Computed values

crystal  symmetry  functional  remark  calculated energy depth to which empty surface states extend into the bandgap [eV]  calculated energy by which filled surface states extend into the bandgap [eV]  calculated combined extension of occupied and unoccupied surface states into the gap [eV]
TlGaTe₂  I4/mcm, No. 140  a search for surface states (r²SCAN+rVV10)  may differ on a face or cut of like energy  0.00  0.00  0.00
InAlO3  P63/mmc  a search for surface states (r²SCAN)  -  0.57  0.64  1.21